DFT results

## orthorhombic Nb2Pd3 (No. 71)
r²SCAN results
lowest optical-branch frequency at the BZ center (negative for an imaginary mode): 87.71 cm-1

## Cd3IrAu2 (P4/mmm)
GGA-PBEsol results
lowest optical-branch frequency at the BZ center (negative for an imaginary mode): 46.99 cm-1

## orthorhombic beryllium silicon nitride (No. 33), (001) in-plane biaxial strain of +1.6%, no out-of-plane cell relaxation
GGA-PBEsol results
lowest optical-branch frequency at the BZ center (negative for an imaginary mode): 288.3 cm-1
mean clamped-ion dielectric constant: 4.625
n_avg (long-wavelength limit, mean over directions): 2.151

## HgCdSeTe (I212121)
PET-OMAD-S (machine-learned potential) results
lowest optical-branch frequency at the BZ center (negative for an imaginary mode): 18.58 cm-1